Q: What does PBEsol give for rhombohedral potassium lanthanum sulfide in R-3m (at 4.5 GPa)?
A: The direction-averaged hole mass m_h (harmonic mean) is 0.706 m₀.

Q: What does PBE give for cubic ordered Cs0.75K0.25I in Pm-3m?
A: The direction-averaged hole mass m_h (harmonic mean) is 1.284 m₀, the modulus of rigidity (Hill average) is 4.27 GPa, the modulus of elasticity (Hill average) is 11.01 GPa, the highest Γ-point phonon frequency of the simulation cell is 65.57 cm-1, the excess enthalpy over a mechanical mixture of Fm-3m KI and Fm-3m CsI is 18.04 meV atom⁻¹ and the Voigt-Reuss-Hill Poisson ratio ν_VRH is 0.289.

Q: What does r2SCAN give for löllingite (iron diarsenide) (+3% uniaxial strain along [100], other dimensions held) (remark: doubtful)?
A: The direction-averaged hole mass m_h (harmonic mean) is 0.708 m₀.

Task: estimate the PBE result for trigonal zinc silicon nitride in P3m1 (+2% biaxial strain in the (10-10) plane, other dimensions held).
Answer: direction-averaged hole mass m_h (harmonic mean) 0.477 m₀, strain energy 10.07 meV atom⁻¹ and average in-plane stress (tensile positive) 7.232 GPa